[r²SCAN] intermetallic Ba4In3Ga in Pmm2, #25: calculated electronic band gap = 0.00 eV
[r²SCAN] scandium aluminum fluoride (ScAlF6) in Fm-3m, #225: calculated electronic band gap = 7.34 eV
[HSE06] aluminum niobium nitride (AlNb2N3) in P63/mmc, #194: calculated electronic band gap = 0.00 eV
[r²SCAN] gadolinium gallium antimonide (GdGa2Sb) in P4/mmm, #123: calculated electronic band gap = 0.00 eV